Sc2ZrRh3Si3 [Amm2] was studied in r2SCAN meta-GGA, where its conventional cell volume equals 284.0 Å³, its number of formula units Z equals 2 and its volume per atom equals 15.78 Å³. orthorhombic ordered ZnS0.2Te0.8 [#44] was studied in Stillinger-Weber (force field), where its unit cell volume equals 530.9 Å³, its number of atoms in the cell equals 20 and its volume per atom equals 26.54 Å³. tetragonal HfPt8 [#139] was studied in DFT (PBEsol), where its volume of the conventional unit cell equals 276.8 Å³ and its number of formula units Z equals 2. Si4GeC3 [P-43m] was studied in DFT-LDA, where its unit cell volume (8 atoms) equals 98.11 Å³. orthorhombic HfV2C2 [#71] was studied in WC, where its cell volume V equals 119.3 Å³, its number of formula units Z equals 2 and its volume per atom equals 11.93 Å³. Within r2SCAN meta-GGA, tetragonal CaSc3Pt4 [#123] is found to have a unit-cell volume of 146.9 Å³ and a number of formula units Z of 1. Within DFT (PBEsol), rhombohedral LaNiO3 is found to have a conventional cell volume (hexagonal axes) of 328.1 Å³ and a number of formula units Z of 6. tetragonal TiCu2Pt2 [#139] was studied in rev-vdW-DF2, where its cell volume equals 142.3 Å³ and its number of formula units Z equals 2. Within r2SCAN meta-GGA, tetragonal YbCu2Si2 [#139] is found to have a unit cell volume of 155.0 Å³ and a number of atoms in the cell of 10. Within r2SCAN+U, orthorhombic La2CrSbO7 [#74] is found to have a unit cell volume of 585.2 Å³ and a number of atoms in the cell of 44. T2-MgAl2C2 [P-3m1] was studied in r2SCAN meta-GGA, where its cell volume (5 atoms) equals 56.75 Å³. Ag2S [P212121] was studied in HSE06 hybrid DFT, where its volume of the unit cell (12 atoms) equals 222.5 Å³ and its volume per atom equals 18.54 Å³.